Simulation summary

Formula  Space group  Theory  Net moment [μB/atom]
InPb2Bi  P4/mmm  r2SCAN+rVV10  0.00
Np3Ir2Ga9  I4/mmm  r2SCAN  0.00
InTeI  Cmc21  rev-vdW-DF2  0.00
Rb2LiScF6  P6_3mc  r2SCAN  0.00
Sr4Ca2Se3Cl6  P31m  rev-vdW-DF2  0.00
pseudo-scheelite TlTcO4  -  r2SCAN  0.00
LaCuTiO4  Cmme  r2SCAN  0.00
MnB2O4  C2/c  r2SCAN+U+rVV10  0.00
SrTa2S4  Imm2  r2SCAN  0.00
Zr6AgBi2  P-62m  PBEsol  0.00
Y5In2As  Cmcm  r2SCAN  0.00
Ta5Fe3Ir2Sb5  Imm2  PBE  0.03
HgF2  P-42_1m  r2SCAN+D4  0.00
PaRuSn  Pnma  PBEsol  0.00
CsBrF  I4/mmm  r2SCAN+rVV10  0.00
Ba4Fe4O9  Cmmm  r2SCAN+U  0.00
Sr2Mg(BO3)2  R-3m  r2SCAN  0.00
AgFeSe2  Pna21  r2SCAN  0.00
CeNBr  P4/nmm  r2SCAN+rVV10  0.00
YMn4Au3  P4/mmm  r2SCAN  0.00
Ag2ZnI4  Fd-3m  r2SCAN  0.00
MgAl2Ge3  P2/m  r2SCAN  0.00
Zn2P2Se6  P-1  vdW-DF3-opt2  0.00
CeRh6Sb  Fm-3m  r2SCAN  0.00